DFT results

With DFT (PBEsol), we obtain for MgSe₂TeZn₂ (P3m1, #156) (lattice parameters set to CdZn₂Se₂Te values) a mean distance to the nearest neighbour of 2.503 Å and a mean distance from the Mg site to its 4 nearest neighbours of 2.631 Å.
With GW (G0W0 from PBE), we obtain for H₂Li₂OS (Pm, #6) a computed band gap of 5.44 eV.